DFT results

Compound	Space group	System	Theory	Remark	Result
NbPt2	I4/mmm	-	r2SCAN meta-GGA	-	density of states within about 0.2 eV of the Fermi level 0.434 states/eV per atom; mean Fermi velocity 5.063 10⁵ m/s
rhombohedral Ba₂RhPdGa₆	R-3m	-	r2SCAN meta-GGA	-	mean interband ε2 from 800 to 2500 nm 38
LaVN3	P1	-	HSE06 hybrid DFT	-	calculated least direct gap 2.24 eV; calculated band gap with spin-orbit coupling 2.03 eV
monoclinic SrPb₂MnBr₈	P2/m	-	r2SCAN+U+rVV10	-	distance to the next valence band of its spin 0.12 eV
Ca2HfO4	Pbam	V on Hf's site	r2SCAN with HSE06 band edges	-	transition level above valence band (+1/0) 2.18 eV; transition level below conduction band (+1/0) 3.28 eV; transition level above valence band (0/-1) 3.44 eV; transition level below conduction band (0/-1) 2.02 eV; transition level above valence band (-1/-2) 4.72 eV; transition level below conduction band (-1/-2) 0.74 eV
cubic Li₂Se(110)/tetragonal CuGaSe₂(101) heterostructure	-	-	r2SCAN+rVV10 with HSE06 band edges	-	valence offset (film less substrate) -1.15 eV; conduction offset (film less substrate) 1.16 eV
tetragonal Lu₂Pd₂Pb	P4/mbm	-	r2SCAN meta-GGA	has imaginary modes	most imaginary phonon frequency -18 cm-1; highest phonon frequency 170 cm-1
Ba2Hf3O8	C2/m	(100) surface, ending in Ba over 4 O	r2SCAN meta-GGA	-	tensile surface stress averaged over directions 0.0 N/m